revTPSS run on LaNiCuSi in P63mc (remark: doubtful: it includes the strain energy of another functional's geometry) finished: formation energy per atom = -0.5 eV atom⁻¹
r2SCAN + SOC run on As1 Cd1 Sb1 Sn1 in I2_12_12_1, no. 24 (remark: The undoped crystal's own electrons and holes change the coefficient by 10 μV/K or more up to 10¹⁹ per cm³ at 300 K, up to 10¹⁹ at 600 K and up to 10²⁰ at 900 K, and the second set's often at heavier doping and lower temperature too. Those values, of which some even have their sign reversed, hang on the gap, and on giving electrons and holes the same relaxation time. r2SCAN usually makes a gap too narrow. HSE06 gives these bands a gap of 0.01 eV) finished: intrinsic σ/τ along c at room temperature = 0.55 ×10¹⁸ per Ω m s, intrinsic σ/τ along c at 600 K = 1.5 ×10¹⁸ per Ω m s, intrinsic σ/τ along c at 900 K = 3.1 ×10¹⁸ per Ω m s
HSE06 run on InTe (indium(II) telluride) in R-3m, no. 166, iodine-on-tellurium substitution (remark: further charges may be stable) finished: charge-state transition level (1+/1-) referenced to the VBM = 0.92 eV, charge-state transition level (1+/1-) under the CBM = 0.04 eV
r²SCAN run on CaGa2Se2S2 in Cccm finished: electron effective mass along the a axis = 0.37 m_e, effective electron mass in the b direction = 0.45 m_e, effective mass of electrons along the crystallographic c axis = 0.57 m_e
r²SCAN run on HoMnSi in Pnma, (101) surface, ending in HoSi over Ho finished: outward shift δz of outer Si atoms with respect to mid-slab = -0.16 angstrom, outward shift δz of outer Ho atoms with respect to mid-slab = -0.11 angstrom
r²SCAN run on CaB6 (calcium boride) in Pm-3m, no. 221 finished: isotropic aggregate VP = 10.65 km/s, transverse acoustic velocity vT in polycrystalline form = 6.147 km/s, elastic Debye temperature θD = 939.1 K [observed: Debye temperature 1085 K]
r²SCAN run on Sc4Pd2InGa in R-3m finished: average Sc Bader charge = 1.53 e, average Pd Bader charge = -1.72 e, average In Bader charge = -1.08 e, average Ga Bader charge = -1.59 e
r²SCAN run on Cu1 Ir1 S2 in R-3m, no. 166 finished: E above hull = 51 meV per atom, energy of cohesion = 4.61 eV atom⁻¹, D_calc = 7.22 g/cm3, ΔEf with SOC = -0.382 eV atom⁻¹